Calculated properties

compound & space group & functional & result \\
\hline
beta-tin silicon & I4$_{1}$/amd, No. 141 & MACE-MPA-0 (machine-learned potential) & cell volume V (4 atoms) 60.71 Å³; volume per atom 15.18 Å³ \\
monoclinic Cu$_{2}$HgSiSe$_{3}$S & Cm, No. 8 & r²SCAN+rVV10 & unit cell volume (16 atoms) 341.3 Å³ \\
monoclinic intermetallic Ca$_{4}$Ni$_{4}$Al & C2/m, No. 12 & r²SCAN+rVV10 & unit cell volume (18 atoms) 362.6 Å³ \\
orthorhombic intermetallic CaPtHg$_{2}$ & Cmcm, No. 63 & DFT (r2SCAN) & cell volume V (16 atoms) 357.1 Å³ \\
orthorhombic LaTaN$_{2}$O & Pmc2$_{1}$, No. 26 & MACE-MPA-0 (machine-learned potential) & conventional cell volume 135.7 Å³; number of formula units Z 2 \\
tetragonal intermetallic Nb$_{2}$MoAl & P4$_{2}$/mmc, No. 131 & DFT (r2SCAN) & unit cell volume 269.4 Å³; number of atoms in the cell 16 \\
monoclinic scandium aluminum gallium nitride Sc$_{2}$AlGaN$_{4}$ & Cm, No. 8 & r²SCAN+D3(BJ)-ATM & volume of the unit cell 161.8 Å³; number of formula units Z 2 \\
Cd2ZnSeTe2 & I-4m2 & Stillinger-Weber (force field) & conventional cell volume 359.0 Å³; number of formula units Z 2 \\
monoclinic La$_{2}$C$_{2}$As$_{4}$ClF & Pm, No. 6 & N12 & volume of the unit cell 245.5 Å³; number of atoms in the cell 10 \\
monoclinic platinum palladium nickel silicide Pt$_{2}$PdNiSi$_{4}$ & Pm, No. 6 & MACE-MPA-0 (machine-learned potential) & cell volume (Z = 1) 114.9 Å³; volume per atom 14.36 Å³ \\
tetragonal indium aluminum arsenide In$_{4}$AlAs$_{5}$ & I-4m2, No. 119 & DFT (PBEsol) & unit cell volume 540.4 Å³; number of formula units Z 2 \\
tetragonal HfSnSi$_{2}$O$_{8}$ & I-4m2, No. 119 & MACE-MPA-0 (machine-learned potential) & volume of the unit cell 263.7 Å³; number of atoms in the cell 24; volume per atom 10.99 Å³ \\